First-principles data

formula; symmetry; method; remark; B/G ratio; longitudinal sound velocity [km/s]; transverse sound velocity [km/s]; mean sound speed [km/s]; Debye temperature θD [K]; theoretical minimum κL [W/(m K)]
SnNb2O6 (tin niobium oxide); C2/c; r2SCAN; -; 1.90; 5.79; 3.22; 3.59; 454; 1.2
Al2SnO4 (aluminum tin oxide); Ama2; r2SCAN; -; 1.84; 5.31; 2.98; 3.31; 409; 1.1
Cr2CoP3 (chromium cobalt phosphide); Pm; r2SCAN; metallic, and in good metals electrons carry most of the heat; 1.12; 6.94; 4.43; 4.87; 627; 1.6
La3GeS2; Immm; r2SCAN+rVV10; metallic, and in good metals electrons carry most of the heat; 1.71; 4.85; 2.78; 3.09; 306; 0.64
Mn2TiSe6 (manganese titanium selenide); C2/m; r2SCAN+rVV10; -; 1.92; 3.25; 1.80; 2.01; 214; 0.49
Mg2InTaO6 (magnesium indium tantalum oxide); R3; r2SCAN; -; 1.96; 6.60; 3.64; 4.06; 540; 1.5
VPdAu2; P21/m; r2SCAN; metallic, and in good metals electrons carry most of the heat; 2.95; 3.95; 1.91; 2.14; 253; 0.68
Ca2AlGe2 (calcium aluminum germanide); C2/m; r2SCAN; metallic, and in good metals electrons carry most of the heat; 1.75; 4.94; 2.81; 3.13; 327; 0.73
B10Ba2H2Na2O19; C2; r2SCAN; -; 2.12; 6.43; 3.46; 3.86; 531; 1.6
BaFe2(PO4)2; P1; r2SCAN+U; -; 1.81; 5.39; 3.04; 3.38; 434; 1.2
Zr6NiGe2 (zirconium nickel germanide); P-62m; r2SCAN; metallic, and in good metals electrons carry most of the heat; 1.97; 5.44; 2.99; 3.33; 367; 0.87
ordered BaMg0.2Zn0.8; P4/mmm; r2SCAN; metallic, and in good metals electrons carry most of the heat; 1.46; 2.99; 1.79; 1.98; 180; 0.34